Simulation summary

phosphorus trifluoride (Cm) | r2SCAN+rVV10 | net magnetic moment μ 0.00 μ_B/atom
V2MgO4 (I41/a) | r2SCAN+U | net magnetic moment μ 0.00 μ_B/atom
Mo2P4O15 (P21) | r2SCAN+U | net magnetic moment μ 0.00 μ_B/atom
CuGe2O5 (Pmma) | r2SCAN meta-GGA | net magnetic moment μ 0.00 μ_B/atom
manganese pyrophosphate (C2/m), constrained to the Co2P2O7 lattice | DFT-LDA | net magnetic moment μ 0.91 μ_B/atom
rhombohedral perovskite NiPrO3 | HSE06 hybrid DFT | net magnetic moment μ 0.60 μ_B/atom
AlFeLa (C2/m) | r2SCAN meta-GGA | net magnetic moment μ 0.00 μ_B/atom
MnCrSe4 (P2/m), two-dimensional crystal, 1-layer | HSE06 hybrid DFT | net magnetic moment μ 0.90 μ_B/atom
rhombohedral bismuth ferrite (R3c) | r2SCAN+rVV10 | net magnetic moment μ 0.00 μ_B/atom; vs experiment: BiFeO3 (perovskite): saturation moment per atom 0.01 μB (in a saturating field, 5 K, weak ferromagnetism of canted antiferromagnet, epitaxial film, SQUID magnetometry)
Sn3GaI3Br2Cl4 (P-3) | HSE06+D3 | net magnetic moment μ 0.00 μ_B/atom
AlInAg2O4 (P312) | r2SCAN meta-GGA | net magnetic moment μ 0.00 μ_B/atom
PuNaCs2F6 (Fm-3m) | r2SCAN meta-GGA | net magnetic moment μ 0.50 μ_B/atom